DFT results

diffusion Monte Carlo on cohesion (with LDA's fixed nodes) predicts that trigonal SbI₃ has a cohesive energy E_coh from diffusion quantum Monte Carlo of 1.96 eV per atom. Measurements on SbI3 (R-3) find a cohesive energy of 1.73 eV per atom (heats of formation).